DFT results

Q: What does r²SCAN+rVV10 give for Lu₂AsTe (No. 166)?
A: The cell volume V (hexagonal axes, 12 atoms) is 296.6 Å³.

Q: What does r²SCAN give for YCd (No. 221)?
A: The cell volume V (2 atoms) is 52.25 Å³.

Q: What does PBEsol give for Cd₅SSe₄ (No. 82)?
A: The cell volume V is 547.8 Å³ and the number of formula units Z is 2.

Q: What does PBEsol give for Ca₂Sb₂O₇ (No. 12)?
A: The unit-cell volume is 354.0 Å³, the number of formula units Z is 2 and the volume per atom is 16.09 Å³.

Task: estimate the PBEsol result for Zr₂MoAu (No. 123).
Answer: volume of the conventional unit cell 74.50 Å³, number of atoms in the cell 4 and volume per atom 18.63 Å³

Task: estimate the r²SCAN+rVV10 result for Rb2ZnU2S6 (C2/m).
Answer: cell volume (Z = 2) 630.7 Å³

Q: What does r²SCAN give for B2 MgTl?
A: The cell volume (2 atoms) is 47.88 Å³.

Task: estimate the optB86b-vdW result for InAsS₃ (No. 36).
Answer: cell volume V (Z = 4) 437.2 Å³

Q: What does PBEsol give for Co₂Ni₃Al₅ (No. 65)?
A: The unit-cell volume is 230.8 Å³, the number of formula units Z is 2 and the volume per atom is 11.54 Å³.

Q: What does r²SCAN+D3(BJ) give for C₇H₇NO₂S₄ (No. 14)?
A: The unit cell volume (Z = 4) is 992.6 Å³.

Q: What does PET-OMAD-S (machine-learned potential) give for Cu2NiSn (Amm2)?
A: The volume of the unit cell (Z = 4) is 212.2 Å³.

Task: estimate the PBEsol result for Mg₃Bi₂ (No. 224).
Answer: cell volume V 308.8 Å³ and number of atoms in the cell 10

Q: What does LDA give for CsRb2CdF5 (Immm)?
A: The unit-cell volume is 342.5 Å³ and the number of formula units Z is 2.

Q: What does r²SCAN give for Co₅Mo₃ (No. 123) (remark: not the ground state)?
A: The unit cell volume (Z = 1) is 100.7 Å³.

Q: What does r²SCAN give for KSc₃Cr₂O₈(OH)₆ (No. 166)?
A: The unit cell volume (hexagonal axes) is 911.0 Å³ and the number of formula units Z is 3.

Task: estimate the PET-OMat-S+D3(BJ) (machine-learned potential) result for paraguanajuatite (Bi₂Se₃).
Answer: conventional cell volume (hexagonal axes, 15 atoms) 425.2 Å³